DFT results

compound & space group & functional & minimum direct band gap (QSGW) [eV] \\
\hline
PbI2Cl2 & C2/c, monoclinic & QSGW & 3.54 \\